Computed values

1. CaNb10O18 (Pc): r2SCAN hull distance 1 meV per atom, cohesive energy of the solid 6.81 eV atom⁻¹, crystal density 5.94 g/cm^3
2. NpRb2Br2Cl4 (I4/mmm): r2SCAN+U hull distance 7 meV per atom, crystal density 3.90 g/cm^3
3. AgSr3SbO6 (R-3c): r2SCAN hull distance 0.0 meV per atom, cohesive energy of the solid 4.86 eV atom⁻¹, crystal density 5.98 g/cm^3, ΔEf with SOC -2.322 eV atom⁻¹
4. RbYSe4 (P4/nbm): r2SCAN+rVV10 hull distance 0.0 meV per atom, cohesive energy of the solid 4.03 eV atom⁻¹, crystal density 4.89 g/cm^3